Simulation summary

With DFT-r2SCAN, we obtain for the (111) surface of L12 Cu3Zn (outermost layer Cu3Zn, subsurface Cu3Zn) a γ_surf of 1.42 J/m^2.